{"formula": "WSe3", "sg": "#221", "xc": "PBE", "cell volume [Å³]": 120.7, "number of formula units Z": 1}
{"formula": "Sr2AlVO6", "sg": "Fm-3m", "xc": "PBEsol", "unit-cell volume [Å³]": 433.8, "number of atoms in the cell": 40, "volume per atom [Å³]": 10.85}
{"formula": "ZnMn2O4", "sg": "#141", "xc": "PBE", "conventional cell volume (Z = 4) [Å³]": 310.5, "volume per atom [Å³]": 11.09}
{"formula": "Al2PAs", "sg": "#6", "xc": "PBEsol", "unit cell volume [Å³]": 259.4, "number of formula units Z": 3}